Simulation summary

With r2SCAN+rVV10, we obtain for SrBa2SiCl2 (No. 71) a unit cell volume of 403.7 Å³, a number of atoms in the cell of 12 and a volume per atom of 33.64 Å³.